We ran PBEsol on tetragonal Mn2PdAuSb2 (space group P-4m2) and found that its unit cell volume (Z = 1) is 121.6 Å³.